- AlTiTaN4 [I-4m2]: r2SCAN meta-GGA volume of the unit cell 146.4 Å³, number of atoms in the cell 14
- δ-MoN [P6₃mc]: DFT (PBEsol) volume of the unit cell (16 atoms) 157.5 Å³, volume per atom 9.842 Å³
- InPt₂CdBa [F222]: AM05 volume of the unit cell (20 atoms) 467.4 Å³
- Cu₃Ca₃As₂Sb [P-62m]: MACE-MPA-0 (machine-learned potential) volume of the unit cell 180.9 Å³, number of atoms in the cell 9
- V2F9 [P21/c]: r2SCAN+rVV10 volume of the unit cell 552.6 Å³, number of atoms in the cell 44
- BiHfSc [I4/mmm]: PET-OMAD-S (machine-learned potential) volume of the unit cell 278.5 Å³, number of atoms in the cell 12
- PaLiRbCl₆ [P-31c]: r2SCAN+rVV10 volume of the unit cell 563.9 Å³, number of formula units Z 2
- CsGeI3 [R3m]: WC volume of the unit cell (hexagonal axes) 603.0 Å³, number of formula units Z 3